First-principles data

Calculations on rhombohedral TiGeO$_3$ (space group R$\bar{3}$) with AMSET without the carriers' screening of phonons (r²SCAN's bands fitted to HSE06's, with spin-orbit coupling) yield a p-type carrier mobility at 900 K computed with AMSET of 8 cm²/Vs, a maximum p-type power factor at 900 K from AMSET of 3.0 μW/(cm K²), a S (AMSET, p = 10¹⁹ cm⁻³, T = 900 K) of 335 μV K⁻¹, a dimensionless figure of merit at 900 K, optimized over hole concentration, for an assumed phonon thermal conductivity of 0.22, a hole mobility μ$_h$ at 900 K along the second-highest-mobility axis (AMSET) of 10 cm²/Vs and a polar optical phonon scattering rate of holes in the pure crystal at 900 K of 325.7 per ps.